Calculated properties

Compound & Symmetry & Case & Functional & Remark & Result \\
\hline
tetragonal AgCuAl2S4 & I-42m & self-trapped electron & r2SCAN meta-GGA & no self-trapped carrier was found & trapping energy 0.00 eV \\
Sb2AsS2 & C2/m & self-trapped hole & r2SCAN+rVV10 & no self-trapped carrier was found & trapping energy 0.00 eV \\
orthorhombic Ba5Si2N6 & P2_12_12_1 & self-trapped hole & r2SCAN meta-GGA & - & trapping energy 0.23 eV; trap level above the valence band edge 0.66 eV; distortion energy E_dist 0.43 eV \\
monoclinic KZr(HPO4)(PO4) & P2/c & self-trapped electron & r2SCAN meta-GGA & - & trapping energy 0.86 eV; energy level below the conduction band minimum 2.12 eV; distortion energy E_dist 1.26 eV; activation energy for hopping 0.22 eV \\